First-principles data

Within DFT (r2SCAN), Ir5Ga2Si (Pbam) is found to have a Bader volume averaged over Ir sites of 16.9 Å3, a Bader volume averaged over Ga sites of 9.3 Å3 and a Bader volume averaged over Si sites of 7.3 Å3.
CuAg2Zn5 (I4/mmm) was studied in DFT (r2SCAN), where its Bader volume averaged over Cu sites equals 13.6 Å3, its Bader volume averaged over Ag sites equals 17.3 Å3 and its Bader volume averaged over Zn sites equals 13.3 Å3.
LaAu2Zn4 (Cmmm) was studied in DFT (r2SCAN), where its Bader volume averaged over La sites equals 22.6 Å3, its Bader volume averaged over Au sites equals 24.9 Å3 and its Bader volume averaged over Zn sites equals 15.0 Å3.
BaAg2Sn2 (P4/nmm) was studied in DFT (r2SCAN), where its Bader volume averaged over Ba sites equals 28.0 Å3, its Bader volume averaged over Ag sites equals 24.6 Å3 and its Bader volume averaged over Sn sites equals 28.6 Å3.
Within DFT (r2SCAN), NaMgAsO4 (Pnma) is found to have a Bader volume averaged over Na sites of 7.9 Å3, a Bader volume averaged over Mg sites of 5.0 Å3, a Bader volume averaged over As sites of 7.6 Å3 and a Bader volume averaged over O sites of 15.7 Å3.
RaGa2Te4 (I422) was studied in r2SCAN+rVV10, where its Bader volume averaged over Ra sites equals 33.3 Å3, its Bader volume averaged over Ga sites equals 17.1 Å3 and its Bader volume averaged over Te sites equals 45.3 Å3.
Y3Ga5ZrO14 (P321) was studied in DFT (r2SCAN), where its Bader volume averaged over Y sites equals 13.0 Å3, its Bader volume averaged over Ga sites equals 8.2 Å3, its Bader volume averaged over Zr sites equals 9.9 Å3 and its Bader volume averaged over O sites equals 13.8 Å3.
Sc2Zn3In3 (Pm) was studied in DFT (r2SCAN), where its Bader volume averaged over Sc sites equals 12.4 Å3, its Bader volume averaged over Zn sites equals 18.9 Å3 and its Bader volume averaged over In sites equals 24.6 Å3.
Within r2SCAN+rVV10, K2Ta3Cl9 (C2/m) is found to have a Bader volume averaged over K sites of 21.4 Å3, a Bader volume averaged over Ta sites of 13.8 Å3 and a Bader volume averaged over Cl sites of 29.0 Å3.
Hf2NbGe2 (P4/mbm) was studied in DFT (r2SCAN), where its Bader volume averaged over Hf sites equals 15.0 Å3, its Bader volume averaged over Nb sites equals 19.0 Å3 and its Bader volume averaged over Ge sites equals 20.5 Å3.
NaPbIn2Br5 (Cmc21) was studied in r2SCAN+rVV10, where its Bader volume averaged over Na sites equals 9.9 Å3, its Bader volume averaged over Pb sites equals 26.1 Å3, its Bader volume averaged over In sites equals 31.5 Å3 and its Bader volume averaged over Br sites equals 38.5 Å3.
GeSe (R-3m) was studied in r2SCAN+rVV10, where its Bader volume averaged over Ge sites equals 17.4 Å3 and its Bader volume averaged over Se sites equals 30.3 Å3.
Within r2SCAN+rVV10, Tl4PbSe3 (P4/ncc) is found to have a Bader volume averaged over Tl sites of 27.8 Å3, a Bader volume averaged over Pb sites of 25.9 Å3 and a Bader volume averaged over Se sites of 31.0 Å3.
Within r2SCAN+rVV10, PuBr2Cl4 (C2/m) is found to have a Bader volume averaged over Pu sites of 18.4 Å3, a Bader volume averaged over Br sites of 35.9 Å3 and a Bader volume averaged over Cl sites of 30.8 Å3.
Sc2Mn4Ni3C3 (C2/c) was studied in DFT (r2SCAN), where its Bader volume averaged over Sc sites equals 9.9 Å3, its Bader volume averaged over Mn sites equals 9.8 Å3, its Bader volume averaged over Ni sites equals 15.2 Å3 and its Bader volume averaged over C sites equals 10.4 Å3.
Within r2SCAN+rVV10, NbNiSe5 (Cmcm) is found to have a Bader volume averaged over Ni sites of 10.4 Å3, a Bader volume averaged over Nb sites of 12.4 Å3 and a Bader volume averaged over Se sites of 25.3 Å3.
Sr2Mg6Zn3 (P-62m) was studied in DFT (r2SCAN), where its Bader volume averaged over Sr sites equals 22.3 Å3, its Bader volume averaged over Mg sites equals 16.4 Å3 and its Bader volume averaged over Zn sites equals 46.7 Å3.
Within DFT (r2SCAN), Mg5NiAg (P4/mmm) is found to have a Bader volume averaged over Mg sites of 8.1 Å3, a Bader volume averaged over Ni sites of 49.5 Å3 and a Bader volume averaged over Ag sites of 44.9 Å3.
BaReF8 (P4/nmm) was studied in DFT (r2SCAN), where its Bader volume averaged over Ba sites equals 23.4 Å3, its Bader volume averaged over Re sites equals 8.4 Å3 and its Bader volume averaged over F sites equals 12.2 Å3.
CsNaThO3 (P21/m) was studied in DFT (r2SCAN), where its Bader volume averaged over Cs sites equals 35.8 Å3, its Bader volume averaged over Na sites equals 9.4 Å3, its Bader volume averaged over Th sites equals 19.5 Å3 and its Bader volume averaged over O sites equals 18.9 Å3.
Ba3MgSi2O8 (P-3) was studied in DFT (r2SCAN), where its Bader volume averaged over Ba sites equals 22.6 Å3, its Bader volume averaged over Mg sites equals 4.8 Å3, its Bader volume averaged over Si sites equals 2.8 Å3 and its Bader volume averaged over O sites equals 15.1 Å3.
Within DFT (r2SCAN), Na3TiIr3S8 (R-3m) is found to have a Bader volume averaged over Na sites of 9.4 Å3, a Bader volume averaged over Ti sites of 9.1 Å3, a Bader volume averaged over Ir sites of 15.8 Å3 and a Bader volume averaged over S sites of 25.0 Å3.
Nb4NiGa (P4/mcc) was studied in DFT (r2SCAN), where its Bader volume averaged over Nb sites equals 16.7 Å3, its Bader volume averaged over Ni sites equals 14.6 Å3 and its Bader volume averaged over Ga sites equals 16.9 Å3.
Within DFT (r2SCAN), CaMg3Cu2 (P6/mmm) is found to have a Bader volume averaged over Ca sites of 16.5 Å3, a Bader volume averaged over Mg sites of 10.4 Å3 and a Bader volume averaged over Cu sites of 38.5 Å3.
MnPd14Al (P4/mmm) was studied in DFT (r2SCAN), where its Bader volume averaged over Mn sites equals 10.6 Å3, its Bader volume averaged over Pd sites equals 15.7 Å3 and its Bader volume averaged over Al sites equals 6.8 Å3.
Ti3VC2As2 (P3m1) was studied in DFT (r2SCAN), where its Bader volume averaged over Ti sites equals 8.9 Å3, its Bader volume averaged over V sites equals 8.9 Å3, its Bader volume averaged over C sites equals 13.1 Å3 and its Bader volume averaged over As sites equals 20.5 Å3.
Y4NiAl (P21/m) was studied in DFT (r2SCAN), where its Bader volume averaged over Y sites equals 20.2 Å3, its Bader volume averaged over Ni sites equals 32.0 Å3 and its Bader volume averaged over Al sites equals 40.5 Å3.
FeRh2Se4 (C2/m) was studied in DFT (r2SCAN), where its Bader volume averaged over Fe sites equals 11.3 Å3, its Bader volume averaged over Rh sites equals 15.5 Å3 and its Bader volume averaged over Se sites equals 22.9 Å3.
Within r2SCAN+rVV10, Tl2SeCl6 (Fm-3m) is found to have a Bader volume averaged over Tl sites of 29.5 Å3, a Bader volume averaged over Se sites of 13.2 Å3 and a Bader volume averaged over Cl sites of 26.9 Å3.
CoAl2 (P-62m) was studied in DFT (r2SCAN), where its Bader volume averaged over Co sites equals 24.1 Å3 and its Bader volume averaged over Al sites equals 7.1 Å3.
Within DFT (r2SCAN), BaPtGa (P213) is found to have a Bader volume averaged over Ba sites of 28.4 Å3, a Bader volume averaged over Pt sites of 31.9 Å3 and a Bader volume averaged over Ga sites of 20.9 Å3.
Within r2SCAN+U, Ag2FeAlO4 (P-3m1) is found to have a Bader volume averaged over Ag sites of 17.4 Å3, a Bader volume averaged over Fe sites of 7.3 Å3, a Bader volume averaged over Al sites of 3.4 Å3 and a Bader volume averaged over O sites of 12.1 Å3.